{"compound": "AgAlCd2S4", "space_group": "Pmn2_1, #31", "system": "temperature: 300", "method": "DFT-r2SCAN", "r2SCAN-BTE phonon thermal conductivity at room temperature, maximised over all directions [W/mK]": 1.91, "isotopically pure average lattice thermal conductivity at room temperature (r2SCAN, BTE) [W/mK]": 1.80, "4-phonon to total scattering rate ratio for heat-carrying modes (phonon BTE, r2SCAN, 300 K) [%]": 24.8, "r2SCAN BTE mean free path Λ50 at 50% thermal conductivity accumulation at room temperature [nm]": 95.1, "BTE-calculated LTC along the a axis at room temperature using r2SCAN [W/mK]": 1.91, "component of the lattice thermal conductivity tensor along b at room temperature (DFT-r2SCAN, BTE) [W/mK]": 1.59}
{"compound": "Mg2SnSiAs4", "space_group": "I-4", "method": "DFT-r2SCAN", "r2SCAN-BTE phonon thermal conductivity at room temperature, maximised over all directions [W/mK]": 14.31}
{"compound": "BiSe6Ta3", "space_group": "P6_3/mcm, #193", "system": "temperature: 300", "method": "DFT-r2SCAN", "r2SCAN-BTE phonon thermal conductivity at room temperature, maximised over all directions [W/mK]": 4.75, "isotopically pure average lattice thermal conductivity at room temperature (r2SCAN, BTE) [W/mK]": 3.75, "4-phonon to total scattering rate ratio for heat-carrying modes (phonon BTE, r2SCAN, 300 K) [%]": 7.0, "r2SCAN BTE mean free path Λ50 at 50% thermal conductivity accumulation at room temperature [nm]": 49.0, "BTE-calculated LTC along the a axis at room temperature using r2SCAN [W/mK]": 4.75, "component of the lattice thermal conductivity tensor along b at room temperature (DFT-r2SCAN, BTE) [W/mK]": 4.75}
{"compound": "BiLa2NO3TeTh2", "space_group": "Pmm2, #25", "system": "temperature: 300", "method": "DFT-r2SCAN", "r2SCAN-BTE phonon thermal conductivity at room temperature, maximised over all directions [W/mK]": 7.89, "isotopically pure average lattice thermal conductivity at room temperature (r2SCAN, BTE) [W/mK]": 5.96, "4-phonon to total scattering rate ratio for heat-carrying modes (phonon BTE, r2SCAN, 300 K) [%]": 10.0, "r2SCAN BTE mean free path Λ50 at 50% thermal conductivity accumulation at room temperature [nm]": 23.0, "BTE-calculated LTC along the a axis at room temperature using r2SCAN [W/mK]": 7.86, "component of the lattice thermal conductivity tensor along b at room temperature (DFT-r2SCAN, BTE) [W/mK]": 7.89}
{"compound": "chalcopyrite As2MgSn", "system": "temperature: 300", "method": "DFT-r2SCAN", "r2SCAN-BTE phonon thermal conductivity at room temperature, maximised over all directions [W/mK]": 14.45, "isotopically pure average lattice thermal conductivity at room temperature (r2SCAN, BTE) [W/mK]": 14.25, "4-phonon to total scattering rate ratio for heat-carrying modes (phonon BTE, r2SCAN, 300 K) [%]": 10.0, "r2SCAN BTE mean free path Λ50 at 50% thermal conductivity accumulation at room temperature [nm]": 297.8, "BTE-calculated LTC along the a axis at room temperature using r2SCAN [W/mK]": 13.72, "component of the lattice thermal conductivity tensor along b at room temperature (DFT-r2SCAN, BTE) [W/mK]": 13.72}
{"compound": "scheelite-type yttrium arsenate", "space_group": "I4_1/a, #88", "method": "DFT-r2SCAN", "r2SCAN-BTE phonon thermal conductivity at room temperature, maximised over all directions [W/mK]": 12.98}
{"compound": "BaCu2SiTe4", "space_group": "Cc, #9", "system": "temperature: 300", "method": "r²SCAN+rVV10", "r2SCAN-BTE phonon thermal conductivity at room temperature, maximised over all directions [W/mK]": 0.91, "isotopically pure average lattice thermal conductivity at room temperature (r2SCAN, BTE) [W/mK]": 0.83, "4-phonon to total scattering rate ratio for heat-carrying modes (phonon BTE, r2SCAN, 300 K) [%]": 13.1, "r2SCAN BTE mean free path Λ50 at 50% thermal conductivity accumulation at room temperature [nm]": 53.2, "BTE-calculated LTC along the a axis at room temperature using r2SCAN [W/mK]": 0.65, "component of the lattice thermal conductivity tensor along b at room temperature (DFT-r2SCAN, BTE) [W/mK]": 0.90}
{"compound": "CuMg2InSe4", "space_group": "Cm", "method": "DFT-r2SCAN", "r2SCAN-BTE phonon thermal conductivity at room temperature, maximised over all directions [W/mK]": 4.42, "relative increase in r²SCAN κ_lat at room temperature on removing phonon-isotope scattering [%]": 1.38}
{"compound": "Ba3Zr2O7", "space_group": "I4/mmm", "method": "DFT-r2SCAN", "r2SCAN-BTE phonon thermal conductivity at room temperature, maximised over all directions [W/mK]": 3.67}
{"compound": "beta-lithium orthotantalate", "space_group": "C2/c, #15", "method": "DFT-r2SCAN", "r2SCAN-BTE phonon thermal conductivity at room temperature, maximised over all directions [W/mK]": 3.09}
{"compound": "Ba2HgSe3", "space_group": "Pnma, #62", "system": "temperature: 300", "method": "r²SCAN+rVV10", "r2SCAN-BTE phonon thermal conductivity at room temperature, maximised over all directions [W/mK]": 1.22, "isotopically pure average lattice thermal conductivity at room temperature (r2SCAN, BTE) [W/mK]": 0.96, "4-phonon to total scattering rate ratio for heat-carrying modes (phonon BTE, r2SCAN, 300 K) [%]": 8.1, "r2SCAN BTE mean free path Λ50 at 50% thermal conductivity accumulation at room temperature [nm]": 23.4, "BTE-calculated LTC along the a axis at room temperature using r2SCAN [W/mK]": 0.89, "component of the lattice thermal conductivity tensor along b at room temperature (DFT-r2SCAN, BTE) [W/mK]": 1.22}
{"compound": "Hf3Lu4O12", "space_group": "P-1, #2", "system": "temperature: 300", "method": "DFT-r2SCAN", "r2SCAN-BTE phonon thermal conductivity at room temperature, maximised over all directions [W/mK]": 6.83, "isotopically pure average lattice thermal conductivity at room temperature (r2SCAN, BTE) [W/mK]": 5.88, "4-phonon to total scattering rate ratio for heat-carrying modes (phonon BTE, r2SCAN, 300 K) [%]": 4.6, "r2SCAN BTE mean free path Λ50 at 50% thermal conductivity accumulation at room temperature [nm]": 63.9, "BTE-calculated LTC along the a axis at room temperature using r2SCAN [W/mK]": 5.84, "component of the lattice thermal conductivity tensor along b at room temperature (DFT-r2SCAN, BTE) [W/mK]": 6.62}
{"compound": "GaInS2Se", "space_group": "Cmc2_1, #36", "method": "r²SCAN+rVV10", "r2SCAN-BTE phonon thermal conductivity at room temperature, maximised over all directions [W/mK]": 6.65}
{"compound": "olivine-type magnesium thioaluminate", "method": "DFT-r2SCAN", "r2SCAN-BTE phonon thermal conductivity at room temperature, maximised over all directions [W/mK]": 7.30}
{"compound": "Be3Se4Zn", "space_group": "P-43m, #215", "system": "temperature: 300", "method": "r²SCAN+rVV10", "r2SCAN-BTE phonon thermal conductivity at room temperature, maximised over all directions [W/mK]": 28.73, "isotopically pure average lattice thermal conductivity at room temperature (r2SCAN, BTE) [W/mK]": 32.78, "4-phonon to total scattering rate ratio for heat-carrying modes (phonon BTE, r2SCAN, 300 K) [%]": 6.4, "r2SCAN BTE mean free path Λ50 at 50% thermal conductivity accumulation at room temperature [nm]": 148.8, "BTE-calculated LTC along the a axis at room temperature using r2SCAN [W/mK]": 28.73, "component of the lattice thermal conductivity tensor along b at room temperature (DFT-r2SCAN, BTE) [W/mK]": 28.73}
{"compound": "LaS2 (lanthanum disulfide)", "space_group": "Pnma, #62", "method": "DFT-r2SCAN", "r2SCAN-BTE phonon thermal conductivity at room temperature, maximised over all directions [W/mK]": 3.13}